{"formula": "TaLiO3", "sg": "No. 62", "case": "Gd at the Li position", "xc": "r²SCAN with HSE06 band edges", "remark": "further charges may be stable", "number of unpaired non-4f electrons (q = +2)": 0.00, "number of unpaired non-4f electrons (q = +1)": 1}
{"formula": "Al2Ru3Si3", "sg": "No. 2", "case": "Dy at the Ru position, crystallographic site 2i, (x, y, z) = (0.04, 0.29, 0.42)", "xc": "r²SCAN with HSE06 band edges", "number of unpaired non-4f electrons (q = +1)": 0.00, "number of unpaired non-4f electrons (q = 0)": 1, "number of unpaired non-4f electrons (q = -1)": 0.00}